r2SCAN meta-GGA predicts that LaRhGe (P2₁3, cubic) has a conventional cell volume (Z = 4) of 272.6 Å³ and a volume per atom of 22.72 Å³. r²SCAN+rVV10 predicts that Rb2In2As2O (P63/mmc) has a conventional cell volume (14 atoms) of 377.3 Å³. r²SCAN+rVV10+SOC gives SrPdSb3 (I4mm) a conventional cell volume of 269.7 Å³ and a number of formula units Z of 2. r2SCAN meta-GGA predicts that melilite-type Ca₂ZnGe₂O₇ has a conventional cell volume of 326.4 Å³ and a number of atoms in the cell of 24. r2SCAN meta-GGA gives KHf₂ZrC₂O₂ (R-3m, rhombohedral) a conventional cell volume (hexagonal axes) of 323.0 Å³ and a number of atoms in the cell of 24. vdW-DF2 gives Ni₂In₃ (P-3m1, trigonal) a conventional cell volume of 101.4 Å³ and a number of atoms in the cell of 5. PET-OMat-S+D3(BJ) (machine-learned potential) predicts that RuO4 (C2/c) has a conventional cell volume of 313.4 Å³ and a number of formula units Z of 4. SevenNet-l3i5 (machine-learned potential) gives CsFe₂Se₃ (Cmcm, orthorhombic) (remark: doubtful: it relaxed to a cell whose proportions differ from the given one's by over 8%) a conventional cell volume (Z = 4) of 714.5 Å³. DFT (PBEsol) predicts that Sc₂RuCo (Fm-3m, cubic) has a conventional cell volume of 243.4 Å³ and a number of atoms in the cell of 16. r2SCAN meta-GGA gives Rb2PaU3O12 (R-3m) a conventional cell volume (hexagonal axes, Z = 3) of 1054 Å³ and a volume per atom of 19.51 Å³. r2SCAN meta-GGA predicts that Co₂NiSi₃P₆ (C2, monoclinic) has a conventional cell volume of 397.1 Å³ and a number of atoms in the cell of 24. DFT (PBEsol) predicts that Zr₂CrMnCo₂ (Cmcm, orthorhombic) (remark: doubtful) has a conventional cell volume (Z = 4) of 330.5 Å³. r²SCAN+rVV10 predicts that Ag₂InGaTe₄ (I-4, tetragonal) has a conventional cell volume of 508.5 Å³ and a number of formula units Z of 2. r2SCAN meta-GGA gives MoGa₄ (Cmmm, orthorhombic) a conventional cell volume of 177.8 Å³ and a number of formula units Z of 2. DFT (PBE) predicts that Co₂Te₃ (R-3, rhombohedral) has a conventional cell volume (hexagonal axes) of 624.8 Å³ and a number of formula units Z of 6. DFT (PBEsol) gives YCr6Ge6 (P6/mmm) a conventional cell volume (13 atoms) of 180.8 Å³. MS-PBEl gives HfMnAg (I4mm, tetragonal) a conventional cell volume of 105.5 Å³ and a number of formula units Z of 2. SevenNet-0 (machine-learned potential) predicts that GaBAl₂N₄ (P3m1, trigonal) has a conventional cell volume of 156.6 Å³ and a number of atoms in the cell of 16. DFT (PBE) predicts that SiPN₃ (Cc, monoclinic) has a conventional cell volume of 230.4 Å³, a number of atoms in the cell of 20 and a volume per atom of 11.52 Å³. r²SCAN+rVV10 predicts that MgInF₅ (C2/c, monoclinic) has a conventional cell volume of 362.0 Å³, a number of formula units Z of 4 and a volume per atom of 12.93 Å³. PET-OMat-S (machine-learned potential) predicts that NaPS2 (C2/c) has a conventional cell volume (16 atoms) of 360.0 Å³. PET-OMAD-S (machine-learned potential) predicts that Nb₂Ti₂C₃ (R3m, rhombohedral) has a conventional cell volume (hexagonal axes) of 247.2 Å³ and a number of atoms in the cell of 21. r2SCAN meta-GGA gives Al₂AsSb (R-3m, rhombohedral) a conventional cell volume (hexagonal axes) of 249.2 Å³ and a number of atoms in the cell of 12. DFT (PBE) gives ZrTi₃O₈ (Cm, monoclinic) a conventional cell volume of 310.4 Å³ and a number of atoms in the cell of 24.